First-principles data

Within PET-OMat-S (machine-learned potential), L10 NiFe [P4/mmm] is found to have a unit cell volume (Z = 1) of 22.39 Å³ and a volume per atom of 11.19 Å³.